According to DFT (r2SCAN), BaAu2Zn4 (#62) has an E_above_hull of 45 meV atom⁻¹, a cohesive energy of 2.51 eV atom⁻¹, an electronic DOS g(EF) of 0.37 per eV per atom, an unenhanced Sommerfeld coefficient γ of 6.09 mJ/(mol K²), a ρ of 9.15 g cm⁻³ and a formation energy per atom including spin-orbit coupling of -0.409 eV atom⁻¹.
At the DFT (r2SCAN) level, NbRh2Al3 (#123) shows an E_above_hull of 30 meV atom⁻¹, a cohesive energy of 5.57 eV atom⁻¹, an electronic DOS g(EF) of 0.39 per eV per atom, an unenhanced Sommerfeld coefficient γ of 5.46 mJ/(mol K²) and a ρ of 7.32 g cm⁻³.
At the DFT (r2SCAN) level, Sc5CSe2 (#55) shows an E_above_hull of 65 meV atom⁻¹, a cohesive energy of 5.20 eV atom⁻¹, an electronic DOS g(EF) of 0.56 per eV per atom, an unenhanced Sommerfeld coefficient γ of 10.64 mJ/(mol K²) and a ρ of 4.41 g cm⁻³.
According to DFT (r2SCAN), BaAu11Si (#12) has an E_above_hull of 45 meV atom⁻¹, a cohesive energy of 3.62 eV atom⁻¹, an electronic DOS g(EF) of 0.25 per eV per atom, an unenhanced Sommerfeld coefficient γ of 7.7 mJ/(mol K²), a ρ of 15.27 g cm⁻³ and a formation energy per atom including spin-orbit coupling of -0.208 eV atom⁻¹.
According to DFT (r2SCAN), Cu14ZnSi (#38) has an E_above_hull of 29 meV atom⁻¹, a cohesive energy of 3.81 eV atom⁻¹, an electronic DOS g(EF) of 0.31 per eV per atom, an unenhanced Sommerfeld coefficient γ of 11.8 mJ/(mol K²) and a ρ of 8.79 g cm⁻³.
At the DFT (r2SCAN) level, SrPd2Pt3 (P6/mmm) shows an E_above_hull of 0.0 meV atom⁻¹, a cohesive energy of 5.07 eV atom⁻¹, an electronic DOS g(EF) of 0.59 per eV per atom, an unenhanced Sommerfeld coefficient γ of 8.34 mJ/(mol K²), a ρ of 13.24 g cm⁻³ and a formation energy per atom including spin-orbit coupling of -0.552 eV atom⁻¹.
At the r2SCAN+rVV10 level, Rb3Ag4Br9 (R-3m) shows an E_above_hull of 33 meV atom⁻¹, a cohesive energy of 2.76 eV atom⁻¹, an electronic DOS g(EF) of 0.24 per eV per atom, an unenhanced Sommerfeld coefficient γ of 9.1 mJ/(mol K²) and a ρ of 4.79 g cm⁻³.
According to DFT (r2SCAN), Ni4RhPt7 (P-1) has an E_above_hull of 37 meV atom⁻¹, a cohesive energy of 5.40 eV atom⁻¹, an electronic DOS g(EF) of 0.87 per eV per atom, an unenhanced Sommerfeld coefficient γ of 24.6 mJ/(mol K²), a ρ of 16.99 g cm⁻³ and a formation energy per atom including spin-orbit coupling of -0.071 eV atom⁻¹.
According to DFT (r2SCAN), V3PdN (#63) has an E_above_hull of 100 meV atom⁻¹, a cohesive energy of 5.24 eV atom⁻¹, an electronic DOS g(EF) of 0.65 per eV per atom, an unenhanced Sommerfeld coefficient γ of 7.65 mJ/(mol K²) and a ρ of 7.51 g cm⁻³.
According to DFT (r2SCAN), Ti5MoIr6 (Immm) has an E_above_hull of 0.0 meV atom⁻¹, a cohesive energy of 6.87 eV atom⁻¹, an electronic DOS g(EF) of 0.42 per eV per atom, an unenhanced Sommerfeld coefficient γ of 11.9 mJ/(mol K²), a ρ of 13.91 g cm⁻³ and a formation energy per atom including spin-orbit coupling of -0.885 eV atom⁻¹.
At the DFT (r2SCAN) level, AgAuSe (#12) shows an E_above_hull of 7 meV atom⁻¹, a cohesive energy of 3.07 eV atom⁻¹, an electronic DOS g(EF) of 0.06 per eV per atom, an unenhanced Sommerfeld coefficient γ of 0.45 mJ/(mol K²), a ρ of 9.22 g cm⁻³ and a formation energy per atom including spin-orbit coupling of -0.117 eV atom⁻¹.
According to DFT (r2SCAN), La3Ni2In3 (#189) has an E_above_hull of 96 meV atom⁻¹, a cohesive energy of 4.01 eV atom⁻¹, an electronic DOS g(EF) of 0.74 per eV per atom, an unenhanced Sommerfeld coefficient γ of 13.92 mJ/(mol K²) and a ρ of 7.27 g cm⁻³.
According to DFT (r2SCAN), Ca3Co4Ga4 (#217) has an E_above_hull of 72 meV atom⁻¹, a cohesive energy of 3.61 eV atom⁻¹, an electronic DOS g(EF) of 0.28 per eV per atom, an unenhanced Sommerfeld coefficient γ of 7.4 mJ/(mol K²) and a ρ of 5.25 g cm⁻³.
According to DFT (r2SCAN), Fe3Sb (#225) has an E_above_hull of 150 meV atom⁻¹, a cohesive energy of 3.99 eV atom⁻¹, an electronic DOS g(EF) of 0.71 per eV per atom, an unenhanced Sommerfeld coefficient γ of 6.72 mJ/(mol K²), a ρ of 8.88 g cm⁻³ and a formation energy per atom including spin-orbit coupling of 0.153 eV atom⁻¹.
At the DFT (r2SCAN) level, BaPtZn (#194) shows an E_above_hull of 0.0 meV atom⁻¹, a cohesive energy of 3.80 eV atom⁻¹, an electronic DOS g(EF) of 0.39 per eV per atom, an unenhanced Sommerfeld coefficient γ of 2.73 mJ/(mol K²), a ρ of 8.45 g cm⁻³ and a formation energy per atom including spin-orbit coupling of -0.703 eV atom⁻¹.
At the DFT (r2SCAN) level, Ca4Ag5Sn3 (Cm) shows an E_above_hull of 14 meV atom⁻¹, a cohesive energy of 3.19 eV atom⁻¹, an electronic DOS g(EF) of 0.31 per eV per atom, an unenhanced Sommerfeld coefficient γ of 8.8 mJ/(mol K²), a ρ of 6.00 g cm⁻³ and a formation energy per atom including spin-orbit coupling of -0.483 eV atom⁻¹.